Computed values

FeCuCo$_{2}$Mn$_{2}$Ni$_{2}$ in P4mm, tetragonal / PET-OMat-S (machine-learned potential) / unit cell volume (Z = 1): 93.47 Å³